Calculations on GaSe (0001) (P63/mmc) on top of AlGaN2 (110) [wurtzite (10-10)] with r2SCAN+rVV10 with HSE06 band edges yield a valence offset (film less substrate) of 1.06 eV and a conduction offset (film less substrate) of -1.53 eV. With DFT (r2SCAN), we obtain for tetragonal InGd2Ge2 (space group P4/mbm) a unscreened plasma energy of free electrons of 3.02 eV, a lowest plasmon of 14.24 eV, a sunlight absorbed by an opaque piece of 46 %, a daylight through a 10 nm film of 21 %, a width of hyperbolic range of 0.00 eV and a mean interband ε2 from 800 to 2500 nm of 29. Calculations on the Ag host with B solute at T = 600 K with DFT (r2SCAN) yield a free energy of segregation to grain boundaries of -0.347 eV, a segregation energy at the deepest site of -0.742 eV and a volume added per dissolved atom of 11.0 Å³. With DFT (r2SCAN), we obtain for Fe3GaC (space group R-3m) a bulk modulus of 159 GPa. Calculations on positive charge carriers (holes) in orthorhombic KAlB4H16 (space group Fddd) with HSE06 + SOC yield a highest power factor over relaxation time (300 K) of 11 ×10¹⁰ W/(m K² s), a highest power factor over relaxation time (600 K) of 17 ×10¹⁰ W/(m K² s) and a highest power factor over relaxation time (900 K) of 19 ×10¹⁰ W/(m K² s). With hybrid DFT (HSE06), we obtain for tetragonal NbTa3Zr2N2 (space group P4mm) ((001) plane strained biaxially by +1.6%) a calculated band gap of 0.00 eV. Calculations on wurtzite AlSb (space group P63mc) with HSE06+D3 yield a formation energy of -0.17 eV/atom. Experimentally, AlSb (zincblende, F-43m) has a formation enthalpy of -50.2 kJ/mol (300 K). Calculations on orthorhombic AlMgBO4 (space group Pnma) with DFT (r2SCAN) yield a rms displacement at 298 K (Mg, a) of 0.062 Å, a rms displacement at 298 K (Mg, b) of 0.065 Å, a rms displacement at 298 K (Mg, c) of 0.067 Å, a rms displacement at 298 K (Al, a) of 0.061 Å, a rms displacement at 298 K (Al, b) of 0.055 Å and a rms displacement at 298 K (Al, c) of 0.058 Å. With r2SCANh, we obtain for PbCl2-type tin dichloride (cell and ions relaxed in r2SCAN+rVV10) a calculated least direct gap of 4.22 eV. Experiment gives SnCl2 (Pnma) a band gap of 3.9 eV. With r2SCAN+rVV10, we obtain for KLi2SbCl6 (space group R-3) a field gradient's asymmetry (Sb) of 0.00, a quadrupole coupling size (Sb) of 12.8 MHz, a highest NQR line (Sb) of 3.84 MHz, a field gradient Vzz (Cl) of 8.83 ×10²¹ V/m², a field gradient's asymmetry (Cl) of 0.12 and a quadrupole coupling size (Cl) of 17.4 MHz. With DFT (r2SCAN), we obtain for chalcopyrite cadmium silicon diarsenide (space group I-42d) a strongest infrared line of 386 cm-1, a strongest infrared line's intensity of 454 km/mol, a total infrared intensity of 902 km/mol and a highest polar longitudinal frequency of 399 cm-1. Calculations on tetragonal In2Cu2Pd2TiZr (space group P-4m2) with DFT (r2SCAN) yield a shear modulus of 40.8 GPa, a Young's modulus of 112 GPa, a Poisson ratio of 0.37, a density of 8.96 g/cm³, a hydrostatic bulk modulus of 143 GPa and a universal anisotropy index of 3.0. Calculations on orthorhombic Tm3SbO7 (space group Cmcm) with DFT (r2SCAN) (remark: 4f levels left out) yield an energy above hull of 0.0 meV/atom, a density of 8.85 g/cm³ and a formation energy with spin-orbit coupling of -3.307 eV/atom. With r2SCAN+rVV10 with HSE06 band edges, we obtain for Sr-site Li (Li_Sr) in orthorhombic AlSr3P3 (space group Cmce) (site (0, 0.17, 0.15), multiplicity 8, Wyckoff letter f) (remark: further charges may be stable) a zero phonon line (electron capture at charge 0) of 1.41 eV, a relaxation energy (electron capture at charge 0) of 0.33 eV, a mean phonon energy (electron capture at charge 0) of 29 meV, a lower bound on the Huang Rhys factor (electron capture at charge 0) of 11.4, a classical barrier to nonradiative capture (electron capture at charge 0) of 0.86 eV and an emission peak if radiative (electron capture at charge 0) of 1.07 eV. Calculations on tetragonal ZnCaAsF (space group P4/nmm) with DFT (r2SCAN) yield a mean phonon frequency (Ca) of 177 cm-1, a mean phonon frequency (Zn) of 137 cm-1, a mean phonon frequency (As) of 155 cm-1 and a mean phonon frequency (F) of 258 cm-1. With DFT (r2SCAN), we obtain for tetragonal AgMg3Sr4(104) surface (space group P4/mmm) (AgMg3Sr4-terminated, with AgMg3Sr4 beneath) a surface energy of 0.52 J/m2.